Crystal & Space group & Functional & Volume of the conventional unit cell (hexagonal axes) [Å³] & Number of formula units Z \\
\hline
SnGeSTe & R3m, No. 160 & CHGNet 0.3.0 (machine-learned potential) & 318.4 & 3 \\